{"formula": "CsCmTe2", "sg": "P6_3/mmc", "xc": "r²SCAN+rVV10", "sizes of spin moments (with spin-orbit coupling, Cm) [μB]": 6.69}
{"formula": "Ag5Ga", "sg": "C2/m", "xc": "r2SCAN", "volume [Å³ per atom]": 17.0}
{"formula": "Hf3BN2", "sg": "Immm", "case": "(010) surface", "xc": "r2SCAN", "surface energy [J/m²]": 1.67}
{"formula": "Sr2PbO4-type Cd2SnO4", "xc": "r2SCAN", "bulk modulus [GPa]": 156}